Task: estimate the ab initio molecular dynamics (r²SCAN+rVV10, at a learned potential's melting point) result for La₈SnSb₅ (space group I-4).
Answer: enthalpy of fusion from ab initio molecular dynamics 382 kJ/mol, volume expansion on melting ΔV/Vs 5.0 %, volume per atom of the crystalline phase at the predicted melting temperature (DFT-MD) 35.55 Å³ per atom, density ρ in the molten state at the predicted melting temperature (ab initio MD) 5.84 g/cc, AIMD mean atomic diffusivity in the liquid at the calculated Tm 1.4 10⁻⁵ cm²/s and electronic DOS at EF of the melt from ab initio molecular dynamics at the calculated melting temperature 0.90 per eV and atom

Q: What does ab initio molecular dynamics (r²SCAN+rVV10, at a learned potential's melting point) give for CaBi₂ (space group Cmcm)?
A: The enthalpy of fusion from ab initio molecular dynamics is 43.2 kJ/mol, the volume expansion on melting ΔV/Vs is 8.3 %, the volume per atom of the crystalline phase at the predicted melting temperature (DFT-MD) is 32.52 Å³ per atom, the density ρ in the molten state at the predicted melting temperature (ab initio MD) is 7.19 g/cc and the electronic DOS at EF of the melt from ab initio molecular dynamics at the calculated melting temperature is 0.46 per eV and atom.

Q: What does ab initio molecular dynamics (r²SCAN, at a learned potential's melting point) give for Tm₂In₃ (space group Fdd2) (temperature: melting, phases: both)?
A: The enthalpy of fusion from ab initio molecular dynamics is 71.0 kJ/mol, the volume expansion on melting ΔV/Vs is 5.3 %, the density ρ in the molten state at the predicted melting temperature (ab initio MD) is 8.09 g/cc, the AIMD mean atomic diffusivity in the liquid at the calculated Tm is 0.5 10⁻⁵ cm²/s, the electronic DOS at EF of the melt from ab initio molecular dynamics at the calculated melting temperature is 0.65 per eV and atom and the volume per atom of the crystalline phase at the predicted melting temperature (DFT-MD) is 26.60 Å³ per atom.

Q: What does ab initio molecular dynamics (r²SCAN, at a learned potential's melting point) give for TiAl₃ (space group I4/mmm)?
A: The enthalpy of fusion from ab initio molecular dynamics is 132.8 kJ/mol, the volume expansion on melting ΔV/Vs is 9.1 %, the volume per atom of the crystalline phase at the predicted melting temperature (DFT-MD) is 16.96 Å³ per atom, the density ρ in the molten state at the predicted melting temperature (ab initio MD) is 2.89 g/cc, the AIMD mean atomic diffusivity in the liquid at the calculated Tm is 3.5 10⁻⁵ cm²/s and the electronic DOS at EF of the melt from ab initio molecular dynamics at the calculated melting temperature is 0.67 per eV and atom.

Task: estimate the ab initio molecular dynamics (r²SCAN, at a learned potential's melting point) result for Hf₂TcZn (space group Fm-3m).
Answer: enthalpy of fusion from ab initio molecular dynamics 122.0 kJ/mol, volume expansion on melting ΔV/Vs 5.9 %, volume per atom of the crystalline phase at the predicted melting temperature (DFT-MD) 18.39 Å³ per atom, density ρ in the molten state at the predicted melting temperature (ab initio MD) 11.09 g/cc, AIMD mean atomic diffusivity in the liquid at the calculated Tm 0.8 10⁻⁵ cm²/s and electronic DOS at EF of the melt from ab initio molecular dynamics at the calculated melting temperature 0.79 per eV and atom

Q: What does ab initio molecular dynamics (r²SCAN, at a learned potential's melting point) give for HfRh₄In₃ (space group I4/mmm)?
A: The enthalpy of fusion from ab initio molecular dynamics is 258.4 kJ/mol, the volume expansion on melting ΔV/Vs is 11.7 %, the volume per atom of the crystalline phase at the predicted melting temperature (DFT-MD) is 17.67 Å³ per atom, the density ρ in the molten state at the predicted melting temperature (ab initio MD) is 9.83 g/cc, the AIMD mean atomic diffusivity in the liquid at the calculated Tm is 1.7 10⁻⁵ cm²/s and the electronic DOS at EF of the melt from ab initio molecular dynamics at the calculated melting temperature is 0.63 per eV and atom.

Task: estimate the ab initio molecular dynamics (r²SCAN, at a learned potential's melting point) result for Hf5ZnSb3 (space group P63/mcm).
Answer: enthalpy of fusion from ab initio molecular dynamics 263.7 kJ/mol, volume expansion on melting ΔV/Vs 11.7 %, volume per atom of the crystalline phase at the predicted melting temperature (DFT-MD) 21.59 Å³ per atom, density ρ in the molten state at the predicted melting temperature (ab initio MD) 10.13 g/cc, AIMD mean atomic diffusivity in the liquid at the calculated Tm 0.5 10⁻⁵ cm²/s and electronic DOS at EF of the melt from ab initio molecular dynamics at the calculated melting temperature 0.73 per eV and atom